Simulation summary

Compound & Space group & Theory & Volume of the conventional unit cell [Å³] & Number of formula units Z & Volume per atom [Å³] \\
\hline
La$_{3}$Bi$_{2}$Te$_{3}$ & P4/nmm & r²SCAN+rVV10 & 531.0 & 2 & 33.19 \\